When TbTe₃ (terbium tritelluride) in #63 is calculated with r²SCAN+rVV10, the elastic modulus c11 is 106 GPa, the elastic modulus c12 is 12.5 GPa, the elastic modulus c13 is 70.7 GPa, the elastic modulus c22 is 60.0 GPa, the elastic modulus c23 is 11.8 GPa and the elastic modulus c33 is 108 GPa.
We ran r²SCAN on Ta₅Nb₆Au in #71 and found that its elastic modulus c44 is 42.5 GPa, its elastic modulus c55 is 47.3 GPa and its elastic modulus c66 is 47.3 GPa.